PrNiGe3 [Cmmm] was studied in r2SCAN, where its Tc for a Coulomb pseudopotential of 0.10 with 4f moments neglected equals 0.86 K and its Tc for a Coulomb pseudopotential of 0.16 with 4f moments neglected equals 0.16 K.